Simulation summary

1. SbSe2 [C2/m]: r2SCAN+rVV10 vibrational Helmholtz energy A_vib at 50 K 21 meV/atom, vibrational Helmholtz energy A_vib at 100 K 14 meV/atom, vibrational Helmholtz energy A_vib at 200 K -13 meV/atom, vibrational Helmholtz energy A_vib at 298 K -52 meV/atom, vibrational Helmholtz energy A_vib at 600 K -216 meV/atom, vibrational Helmholtz energy A_vib at 1000 K -492 meV/atom
2. Mn2Fe3Al3 [Immm]: r2SCAN meta-GGA vibrational Helmholtz energy A_vib at 50 K 43 meV/atom, vibrational Helmholtz energy A_vib at 100 K 42 meV/atom, vibrational Helmholtz energy A_vib at 200 K 30 meV/atom, vibrational Helmholtz energy A_vib at 298 K 8 meV/atom, vibrational Helmholtz energy A_vib at 600 K -99 meV/atom, vibrational Helmholtz energy A_vib at 1000 K -299 meV/atom